{"formula": "Ba3AlHO4", "sg": "Pnma", "xc": "r²SCAN", "C11 [GPa]": 117, "C12 [GPa]": 51.3, "C13 [GPa]": 42.7, "C22 [GPa]": 138, "C23 [GPa]": 58.8, "C33 [GPa]": 98.5}
{"formula": "Y5CuIn4", "sg": "P4/mmm", "xc": "r²SCAN", "C11 [GPa]": 86.7, "C12 [GPa]": 49.2, "C13 [GPa]": 55.1, "C33 [GPa]": 87.5, "C44 [GPa]": 48.0, "C66 [GPa]": 43.4}